Calculated properties

CsKYInCl6 (R3, no. 146) by PBEsol => unit cell volume (hexagonal axes) 994.2 Å³, number of atoms in the cell 30
AgCuScCl6 (C2/c, no. 15) by r²SCAN+U => unit-cell volume 836.3 Å³, number of atoms in the cell 36
Ti2CN (R-3m) by PET-MAD-S 1.6 (machine-learned potential) => cell volume (hexagonal axes, Z = 3) 118.4 Å³, volume per atom 9.869 Å³
CdHgSe2 (P-4m2, no. 115) by PET-OMAD-S (machine-learned potential) => conventional cell volume 113.9 Å³, number of formula units Z 1
ScTaO4 (C2/m, no. 12) by SevenNet-l3i5 (machine-learned potential) => volume of the conventional unit cell 336.8 Å³, number of atoms in the cell 24
B2 CoFe (Pm-3m, no. 221) by SevenNet-l3i5 (machine-learned potential) => unit cell volume 22.96 Å³, number of atoms in the cell 2, volume per atom 11.48 Å³
YScV2O8 (I-4, no. 82) by PBEsol => unit cell volume (Z = 2) 263.4 Å³
In3AlN4 (Pm, no. 6) by r²SCAN => cell volume V (8 atoms) 113.5 Å³, volume per atom 14.18 Å³
Co2Ni4Ga2C (P4/mmm) by r²SCAN => unit cell volume 95.49 Å³, number of atoms in the cell 9
MoMnFeZn (F-43m, no. 216) by CHGNet 0.3.0 (machine-learned potential) => cell volume V 206.7 Å³, number of atoms in the cell 16
TaNi2Al (P4/mmm, no. 123) by r²SCAN+rVV10 => volume of the conventional unit cell 50.99 Å³, number of atoms in the cell 4
InGeP (P63mc, no. 186) by OFR2 => unit cell volume 128.4 Å³, number of formula units Z 2, volume per atom 21.40 Å³
CsGaCdBr6 (P312, no. 149) by r²SCAN => unit cell volume (Z = 1) 340.0 Å³, volume per atom 37.78 Å³
Ir3Zn (Pmmm, no. 47) by PBEsol => cell volume 55.47 Å³, number of formula units Z 1
Na3SbS4 (I-42m, no. 121) by r²SCAN => cell volume V 458.4 Å³, number of atoms in the cell 16, volume per atom 28.65 Å³
GeC7 (P-43m) by PBE => unit cell volume (Z = 1) 57.94 Å³
Al3CrS6 (R3, no. 146) by r²SCAN => unit cell volume (hexagonal axes) 530.1 Å³, number of formula units Z 3
TlAg4CuSe3 (P2, no. 3) by r²SCAN => unit cell volume (Z = 2) 385.4 Å³, volume per atom 21.41 Å³
Na2Sr3CeS6 (C2/m, no. 12) by r²SCAN+rVV10 => conventional cell volume (24 atoms) 600.7 Å³, volume per atom 25.03 Å³
Li2V3O7 (Fmmm, no. 69) by PBE+U => unit cell volume 1057 Å³, number of formula units Z 8
BaPdZn2 (R-3m) by PBEsol => cell volume V (hexagonal axes, 12 atoms) 279.3 Å³, volume per atom 23.27 Å³
Cs2Li2NiPdSe4 (Pmm2, no. 25) by PBEsol => volume of the unit cell (Z = 1) 282.6 Å³, volume per atom 28.26 Å³
Sr3Ca3Ru4O14 (P1, no. 1) by r²SCAN => volume of the unit cell 302.9 Å³, number of formula units Z 1, volume per atom 12.62 Å³
CsTi3Bi5 (P6/mmm, no. 191) by PBE => unit cell volume 292.8 Å³, number of atoms in the cell 9, volume per atom 32.53 Å³